Computed values

Formula, Symmetry, System, Method, Remark, Result, lab value
In2S3, R-3c, "(10-10) surface, 5.7 Å film", hybrid DFT (HSE06), -, theoretical minimum direct energy gap 2.968 eV, "bulk In2S3 (β, I41/amd): smallest direct gap 2.03 eV (300 K, optical)"
scheelite lithium lutetium fluoride, -, -, DFT-PBEsol, -, theoretical band gap Eg 7.29 eV, "band gap 10.4 eV (scheelite, single crystal)"
strontium hafnate, "Cmcm, No. 63", ε_biax = -1.5% in the (010) plane, DFT (r2SCAN), -, lowest optical phonon frequency at Γ (imaginary shown as negative) -50.23 cm^-1; ε∞ (isotropic average) 4.096; directionally averaged long-wavelength refractive index 2.024, -
La₃P₂(11-20), "R-3m, No. 166", d_slab = 6.2 Å, hybrid DFT (HSE06), doubtful: it includes the strain energy of another functional's geometry, surface energy 0.98 J/m^2, -
Rb₂AcBiSe₄, "P2/m, No. 10", -, r²SCAN+rVV10, -, electron density-of-states effective mass 0.74 m₀; effective density of states in the conduction band at 300 K 1.6e+19 cm⁻³; energy separation between the two lowest conduction bands 1.10 eV; mh 1.4 m₀; hole DOS mass mdh 2.7 m₀; effective density of states for holes at T = 300 K 1.1e+20 cm⁻³, -
Ti2Pt3Pd3, P63/mmc, "neutral Pt-on-Pd antisite, 48-atom cell", DFT-PBEsol, -, DOS near EF (about ±0.4 eV) 0.406 states/eV per atom, -
La4InN, Cmcm, -, DFT (r2SCAN), -, EFG Vzz (In) 9.10 ×10²¹ V/m²; ηQ(In) 0.28; magnitude of the In quadrupole coupling constant 170 MHz; maximum indium nuclear quadrupole resonance (NQR) frequency 28.1 MHz; EFG Vzz (N) 0.42 ×10²¹ V/m²; ηQ(N) 0.61, -
Rb₂PdTe₂, "Immm, No. 71", -, r²SCAN+rVV10, -, "effective hole mass parallel to b 0.24 m₀; a-axis hole effective mass 1.6 m₀; c-axis hole mass mh,c 8.2 m₀", -
LiInMo2O8, C2/c, -, DFT (r2SCAN), -, hole Fröhlich coupling constant 3.95; hole polaron binding energy 273 meV; ⟨ħω_LO⟩ 66 meV, -
NaAu3Ge, Pa-3, -, DFT (r2SCAN), -, interband imaginary permittivity ε″ at 3 eV 9.9; interband imaginary permittivity ε″ at 5 eV 5.3, -
V (110) on Nd₂O₂Se (01-11), -, -, r²SCAN+rVV10, -, shortest interfacial contact distance 2.03 Å; interface dipole Δ 2.20 eV, -
Pd6AuSn12, R-3, "neutral Au-on-Sn antisite (4-fold site), 38-atom cell", r²SCAN+rVV10, -, DOS near EF (about ±0.4 eV) 0.422 states/eV per atom, -
V₂Ti₂S₅Se₃, "Pm, No. 6", -, PBEsol+DMFT, -, largest screened d-shell local moment in the paramagnetic phase 0.689 μ_B; largest equal-time local magnetic moment of any d shell 1.891 μ_B; quasiparticle mass renormalization 1.472, -
Ca₂PdPt₃Sb₄, "P-4m2, No. 115", -, DFT (r2SCAN), -, EFG Vzz (Ca) 0.50 ×10²¹ V/m²; ηQ(Ca) 0.46; magnitude of the Ca quadrupole coupling constant 0.497 MHz; maximum calcium nuclear quadrupole resonance (NQR) frequency 0.104 MHz, -
TiGeO4, I41md, -, hybrid DFT (HSE06), -, net spin moment 0.00 Bohr magnetons per atom, -
ZnIn₄N₄S, "R3m, No. 160", "(0001) plane strained biaxially by +2%, remaining dimensions unchanged", DFT-PBEsol, -, strain-induced change in total energy 11.34 meV atom⁻¹; mean in-plane normal stress in the tension-positive convention 5.380 GPa, -